DFT results

Within SevenNet-0 (machine-learned potential), C11b MoGe2 is found to have a cell volume V of 92.67 Å³ and a number of atoms in the cell of 6.

Hg2SnF6 in C2/m was studied in r²SCAN+rVV10, where its unit-cell volume (18 atoms) equals 288.9 Å³.